Formula; Space group; System; Theory; Remark; Result
Na3NpO4(OH)2; Fdd2; holes; r2SCAN+SOC; "The undoped crystal's own electrons and holes change the coefficient by 10 μV/K or more up to 10¹⁸ per cm³ at 900 K, and the second set's often at heavier doping and lower temperature too. Those values hang on the gap, and on giving electrons and holes the same relaxation time. r2SCAN usually makes a gap too narrow. HSE06 gives these bands a gap of 3.14 eV; The holes are so heavy that they may hop rather than move in bands, which the calculation assumes"; "600 K Seebeck coefficient when doped to 1e+18 carriers per cubic centimeter 759 μV/K; 600 K Seebeck coefficient when doped to 1e+19 carriers per cubic centimeter 560 μV/K; 600 K Seebeck coefficient when doped to 1e+20 carriers per cubic centimeter 362 μV/K; 600 K Seebeck coefficient when doped to 1e+21 carriers per cubic centimeter 164 μV/K"
triclinic C₃H₁₀N₁₀O₂; P-1, #2; -; r2SCAN+rVV10; -; enthalpy of formation -0.1 eV per atom
Cu3AsSe3S; R3m; -; DFT (LDA); -; density of states within about 0.2 eV of the Fermi energy 0.377 states/eV per atom
CuTiF6; I4/mmm; -; r2SCAN shifted to the HSE06 gap; -; "index of refraction at 589 nm for light polarized perpendicular to the c-axis 1.51; refractive index for 589 nm light polarised parallel to the c-axis 1.52"
SrSc2Si3O10; P21/m; -; DFT-r2SCAN; -; "mh* (∥ a) 4.0 m_e; effective mass of holes in the b direction 7.1 m_e; out-of-plane hole effective mass (⊥ ab) 14 m_e"
orthorhombic NiGe; Pnma; -; r2SCAN+rVV10; -; "density 8.29 g cm⁻³; energy above the convex hull of competing phases -41 meV atom⁻¹; cohesive energy 4.77 eV per atom; N(EF) 0.28 per eV per atom"
Pd(111) on HfSiO4(100) (zircon structure); -; -; r2SCAN+rVV10; this method failed a lab check: a work of adhesion's change between two substrates; "separation work 1.01 J/m2; interfacial work of adhesion (bounded above by 2γ of the metal) 1.01 J/m2; contact angle (CA) 118 °"
tetragonal CoIn₅La; P4/mmm, #123; -; vdW-DF-C09; -; average volume per atom 23 Å^3/atom
trigonal Ni₂RhTe₆; P-31m, #162; -; r2SCAN+rVV10; -; "real part ε1 of the complex permittivity for 633 nm light -5.4; absorptive part ε2 of the complex permittivity for 633 nm light 24"
ZnRhF5; C2/c; interstitial Zn; DFT-HSE06; further charges may be stable; "(+1/+2) CTL above the VBM 2.38 eV; (+1/+2) CTL below the CBM 0.85 eV"
HgCdTeSe; R3m; Sm on Hg's site; DFT-HSE06; 4f levels left out; "(0/+1) CTL above the VBM 0.40 eV; (0/+1) CTL below the CBM 0.00 eV"
La2PtCu3Ga4; P-4m2; -; DFT-r2SCAN; -; density of states at the Fermi energy including spin-orbit interaction 0.59 per eV per atom
monoclinic SrHPO₃·H₂O; P2₁/c, #14; -; r2SCAN+rVV10; -; "bulk-to-shear modulus ratio 3.97; longitudinal acoustic velocity 4.43 km/s; transverse elastic wave velocity vt 1.92 km/s; average speed of sound 2.17 km/s; Debye temperature (ΘD) 289 K; minimal lattice thermal conductivity (k_min) 0.92 W m⁻¹ K⁻¹"
cubic perovskite O₃RuSr; -; neutral vacant Sr site (VSr), under strontium-rich conditions; DFT-r2SCAN; Another defect let the crystal relax to a form that is 22 meV per atom lower, so the crystal is unstable at 0 K, and these numbers are for the undistorted form; unrelaxed formation energy E_f 6.69 eV
rhombohedral NiO₈PbSe₂; R-3, #148; -; r2SCAN+U; -; "NV (300 K) 6.7e+20 per cm³; energy offset ΔE to the next same-spin valence band 0.01 eV; absolute VBM↑–VBM↓ separation 0.19 eV"
monoclinic AsSbTe₃; C2/m, #12; -; r2SCAN+rVV10; -; "elastic constant C44 33.8 GPa; elastic constant C55 16.6 GPa; elastic constant C66 9.8 GPa; elastic constant C15 -6.5 GPa; elastic constant C25 9.5 GPa; elastic constant C35 0.2 GPa"
rhombohedral Cs₂Cu₃F₁₂Zn; R-3m, #166; -; DFT-r2SCAN; -; "plasma energy ħω_p 1.21 eV; rms Fermi velocity ⟨v_F²⟩^(1/2) 1.74 ×10⁵ m/s; ρ0 × λ 76.6 ×10⁻¹⁶ Ω m²; minimum plasma frequency 0.09 eV; largest principal value of ωp 1.48 eV; resistivity–mean free path product along the best axis 51.3 ×10⁻¹⁶ Ω m²"
monoclinic Al₂KNbO₆; C2/c, #15; -; DFT (LDA); -; theoretical Eg (direct) 4.071 eV
Ag2Al2SeS3; C2; -; r2SCAN+rVV10; -; net spin moment 0.0 μB per atom
4H-SiC covered by a-Zn₀.₆Si₀.₄O₁.₄; -; -; r2SCAN with hybrid band edges; "a learned potential made the glass; this method failed a lab check: barrier for electrons"; conduction band offset ΔEc (positive if lower in 4H-SiC) 0.269 eV
KInS2; R-3m; -; DFT-r2SCAN; -; "shear modulus 26.7 GPa; E 68.1 GPa; Poisson's ratio (μ) 0.27; density 3.77 g cm⁻³; inverse volume compressibility 50.1 GPa; elastic anisotropy (universal index) 0.17"
trigonal NScSnTi; P-3m1, #164; -; PET-MAD-S 1.6 (machine-learned potential); -; "G_Hill 83.76 GPa; Young's modulus (Voigt–Reuss–Hill average) 203.6 GPa; C11 226.5 GPa; C12 78.28 GPa; C13 56.70 GPa; C33 237.1 GPa"
hexagonal CGeMo₂; P6₃/mmc, #194; -; DFT-r2SCAN; -; "interband imaginary permittivity ε″ at 0.5 eV 100; interband imaginary permittivity ε″ at 0.75 eV 38; interband imaginary permittivity ε″ at 1 eV 28; interband imaginary permittivity ε″ at 1.25 eV 30; interband imaginary permittivity ε″ at 1.5 eV 28; interband imaginary permittivity ε″ at 2 eV 22"
rhombohedral MgO₄Zn₃; R3m, #160; -; DFT-r2SCAN; -; enthalpy of formation -1.9 eV per atom
orthorhombic Ag₂O₄PTl; I222, #23; -; DFT-r2SCAN; -; "electron effective mass mn* (density of states) 0.97 m_e; effective DOS Nc (T = 300 K) 2.4e+19 per cm³; spacing of the two lowest CBs 2.54 eV; mh* 1.4 m_e; hole DOS effective mass 1.5 m_e; NV (300 K) 4.7e+19 per cm³"
hexagonal Te₂TiZr; P-6m2, #187; periodic 1/1 multilayer; RPA@r2SCAN; -; enthalpy of formation -0.9 eV per atom
rhombohedral Mg₂O₆TeZn; R3, #146; -; DFT-r2SCAN; -; "energy above hull (E_hull) 25 meV atom⁻¹; cohesive energy 4.45 eV per atom; density 5.25 g cm⁻³; E_form (SOC) -2.022 eV per atom"
tetragonal O₂SeSrZr; P4mm, #99; -; rSCAN; doubtful; hole effective mass (harmonic mean over directions) 0.984 m_e
triclinic LiNa₃O₅W; P-1, #2; -; DFT-r2SCAN; -; "bulk-to-shear modulus ratio 1.47; longitudinal acoustic velocity 5.12 km/s; transverse elastic wave velocity vt 3.06 km/s; average speed of sound 3.39 km/s; Debye temperature (ΘD) 449 K; minimal lattice thermal conductivity (k_min) 1.2 W m⁻¹ K⁻¹"
trigonal Sb₄Se₇Sn; P-3m1, #164; -; r2SCAN+rVV10; -; "energy above hull (E_hull) 22 meV atom⁻¹; cohesive energy 3.09 eV per atom; density 5.91 g cm⁻³; E_form (SOC) -0.289 eV per atom"
RbPd2S3; R-3m; -; DFT-HSE06; -; "theoretical minimum direct band gap 1.85 eV; theoretical band gap with SOC 1.81 eV"
rhombohedral CMgN₂; R-3m, #166; strained +0.75% in shear between [11-20] and [1-100]; DFT-r2SCAN; -; "average nearest-neighbor distance ⟨dNN⟩ 1.466 Å; min. C–1NN distance 1.223 Å; longest C bond length in the first coordination shell 1.223 Å"